## Sr4Y2(Se2)(P2Se6)Se4 (#1)
r2SCAN results
magnetic moment: 0.00 μB/formula unit

## K2CO3 (potassium carbonate) (#194)
r2SCAN results
magnetic moment per formula unit: 0.00 μB

## L21 Ni2MnIn
PBE+D3 results
magnetic moment per formula unit: 4.2 μB

## SmTm intermetallic (#227)
r2SCAN results
remark: 4f moments left out
net moment per formula unit: 0.00 μB

## Mg2Mn3O8 (magnesium manganese oxide) (#186)
r2SCAN+U results
total spin moment: 9.00 μB per formula unit

## CuCrO4 (copper(II) chromate) (#63)
r2SCAN results
remark: other calculations of this phase find no net moment
total magnetic moment: 1.00 μB/formula unit

## Pb2FeIF6 (P321)
r2SCAN+U results
net magnetic moment: 0.00 μB/formula unit

## Hf4ZnPb2C2 (hafnium zinc lead carbide) (#160)
r2SCAN results
magnetic moment: 0.00 μB per formula unit

## Ru2Co3Ni3 intermetallic (#99)
PBEsol results
remark: another spin order may be lower
total magnetic moment: 8.68 μB/formula unit

## YHgIn intermetallic (#186)
r2SCAN results
magnetic moment: 0.00 μB/formula unit

## Ti2Au3Cd2 intermetallic (#139)
r2SCAN+rVV10 results
net magnetic moment: 0.00 μB per formula unit

## FeNi2TeO6 (#146)
PBE results
remark: not the ground state
total magnetic moment per formula unit: 8.05 μB

## VCr2O6 (vanadium chromium oxide) (#136)
PBEsol results
total spin moment per formula unit: 5.00 μB

## Cd3(BO3)2 (cadmium orthoborate) (#167)
r2SCAN results
magnetic moment: 0.00 μB/formula unit

## CaYNi4 intermetallic (#216)
PBE results
magnetic moment per formula unit: 0.00 μB

## ZrWO4 (zirconium tungsten oxide) (#14)
SCAN results
net magnetic moment: 0.00 μB per formula unit

## Hf3CO (#160)
r2SCAN results
net moment per formula unit: 0.00 μB

## CaPb2SnPo2Te2 (#47)
r2SCAN+rVV10 results
net moment per formula unit: 0.00 μB

## LiAuTe (Cmcm)
HSE06 results
total spin moment: 0.00 μB per formula unit

## Ba2CoWO6 (Fm-3m)
PBEsol results
remark: other calculations of this phase find no net moment
net magnetic moment: 3.0 μB/formula unit

## Ag2TeI4 (#12)
r2SCAN+rVV10 results
magnetic moment per formula unit: 0.00 μB

## Fe3TeO6 (#146)
r2SCAN results
remark: another spin order may be lower
total magnetic moment per formula unit: 4.50 μB

## Mg4Zn3O7 (magnesium zinc oxide) (#12)
r2SCAN results
magnetic moment per formula unit: 0.00 μB

## orthorhombic cerium(III) vanadium(III) oxide
PBE results
total magnetic moment: 3.0 μB/formula unit

## rutile-type cobalt(II) fluoride
MS2 results
remark: in its own antiferromagnetic order
magnetic moment: 0.00 μB per formula unit

## NiAg intermetallic (#51)
PBEsol+SOC results
magnetic moment: 0.24 μB per formula unit

## TaCrN2 (tantalum chromium nitride) (#187)
PBEsol results
remark: another spin order may be lower
net moment m per formula unit: 0.75 μB

## La2Mn2O3Te2 (I4/mmm)
r2SCAN results
net moment per formula unit: 0.00 μB

## delafossite CuFeO2 (R-3m)
r2SCAN+SOC results
remark: other calculations of this phase find no net moment
total magnetic moment: 4.99 μB/formula unit

## lacunar spinel AlV4S8 (#216)
vdW-DF-cx results
total spin moment: 0.67 μB/formula unit

## Rb3Ba2W2O8(AsO4) (#1)
r2SCAN0 results
total magnetic moment: 0.00 μB per formula unit

## Cd3HgMn2Te6 (cadmium mercury manganese telluride) (#156)
WC results
remark: not the ground state
magnetic moment per formula unit: 10.00 μB